With r2SCAN+rVV10, we obtain for SrCuSn2Se4 in Cmcm an energy above the ground-state hull of 70 meV/atom, an energy of cohesion of 3.81 eV atom⁻¹, a density of states at the Fermi level of 0.29 per eV per atom, a bare linear specific-heat coefficient γ_b of 5.44 mJ/(mol K²), a density ρ of 5.82 g/cm^3 and an E_form (SOC) of -0.831 eV atom⁻¹.
With r2SCAN meta-GGA, we obtain for Co2Se3 in R-3c an energy above the ground-state hull of 44 meV/atom, an energy of cohesion of 3.70 eV atom⁻¹, a density of states at the Fermi level of 0.21 per eV per atom, a bare linear specific-heat coefficient γ_b of 2.45 mJ/(mol K²) and a density ρ of 7.13 g/cm^3.
Calculations on ScAlTiO5 in Pnma with PET-MAD, harmonic, at constant volume, on a structure that the potential relaxed and DFT didn't yield a harmonic heat capacity at 298 K by a learned potential of 143.2 J/(mol K).
Calculations on TaAgPd in Ama2 with PBEsol+DMFT yield a linear specific heat coefficient γ of 2.082 mJ/(mol K²).